DFT results

r2SCAN+rVV10 run on HAlO2 in Pmn21 finished: calculated lowest direct band-gap energy E_dir = 6.985 eV
WC run on CuScO2 in R-3m, on the lattice of CuInO2 finished: effective mass of electrons = 0.79 mₑ
PBEsol against the same structure run on CaNiN in P4/mmm, compare: structure finished: PBEsol energy relative to the lower-energy structure in its trial report = 34 meV atom⁻¹
HSE run on Rb2Te9 in C2 finished: calculated direct band gap = 1.07 eV, calculated electronic band gap Eg with SOC included = 0.64 eV